Nb2VS2Se4 (P3m1)
functional: r²SCAN+D3(BJ)
unit-cell volume: 190.6 Å³
number of formula units Z: 1
volume per atom: 21.18 Å³

monoclinic C₁₀H₁₄Cl₄ (#4)
functional: r²SCAN+rVV10
unit-cell volume (Z = 2): 584.1 Å³

fluorite-type CoSi2 (Fm-3m)
functional: r²SCAN+rVV10
unit-cell volume: 149.4 Å³
number of formula units Z: 4
volume per atom: 12.45 Å³

mu-phase Ni₆Ta₇
functional: AM05
unit-cell volume (hexagonal axes): 547.0 Å³
number of formula units Z: 3

monoclinic IrRu₂Sb₃S₃ (#7)
functional: PBE
unit-cell volume: 345.2 Å³
number of formula units Z: 2

tetragonal Co₂Mn (#139)
functional: r2SCAN
unit-cell volume: 70.56 Å³
number of formula units Z: 2

AuCo2AlO4 (C2/m)
functional: MACE-MPA-0 (machine-learned potential)
remark: doubtful: it relaxed to a cell whose proportions differ from the given one's by over 8%
unit-cell volume: 192.4 Å³
number of formula units Z: 2
volume per atom: 12.02 Å³

cubic Mo₂V₃B (#213)
functional: PBE
unit-cell volume (24 atoms): 318.7 Å³
volume per atom: 13.28 Å³

monoclinic Ag₂V (#12)
functional: PET-OMAD-S (machine-learned potential)
unit-cell volume (12 atoms): 191.1 Å³
volume per atom: 15.92 Å³

trigonal Al₂NbZr₃C₂ (#156)
functional: PBEsol
unit-cell volume (8 atoms): 129.8 Å³

Zn5SeS4 (P3m1)
functional: r2SCAN
unit-cell volume: 404.0 Å³
number of formula units Z: 2
volume per atom: 20.20 Å³

Ca2BN2I (R-3m)
functional: PET-OMAD-S (machine-learned potential)
unit-cell volume (hexagonal axes): 352.0 Å³
number of formula units Z: 3
volume per atom: 19.56 Å³

Fe3Ga5O12 (P-6m2)
functional: r2SCAN
unit-cell volume: 207.2 Å³
number of formula units Z: 1

zinc-blende HgSe (F-43m)
functional: PBE+D3
unit-cell volume: 235.0 Å³
number of formula units Z: 4

LaYAl2O6 (I-42m)
functional: MACE-MPA-0+D3(BJ) (machine-learned potential)
unit-cell volume: 211.4 Å³
number of formula units Z: 2
volume per atom: 10.57 Å³

monoclinic C₇H₇ClCoN₂O₄ (#15)
functional: r²SCAN+rVV10
unit-cell volume: 887.9 Å³
number of formula units Z: 4

tetragonal Al₂TiLaO₆ (#123)
functional: MACE-MPA-0 (machine-learned potential)
unit-cell volume (10 atoms): 103.6 Å³

trigonal InMn₂NaS₄ (#164)
functional: r2SCAN
unit-cell volume (8 atoms): 169.7 Å³

cubic GaPtSb (#216)
functional: r2SCAN
unit-cell volume (Z = 4): 245.3 Å³

W3MoTe8 (P-6m2)
functional: rVV10
unit-cell volume (12 atoms): 319.3 Å³

monoclinic ZrO₂
functional: r2SCAN
unit-cell volume: 141.6 Å³
number of formula units Z: 4

9R Li (R-3m)
functional: PBEsol
unit-cell volume (hexagonal axes, 9 atoms): 181.9 Å³
volume per atom: 20.21 Å³

B2 CuPd (#221)
functional: PBEsol
unit-cell volume (Z = 1): 25.98 Å³

monoclinic Ag₅Pd₂La₄ (#10)
functional: PET-MAD-S 1.6 (machine-learned potential)
unit-cell volume: 275.9 Å³
number of formula units Z: 1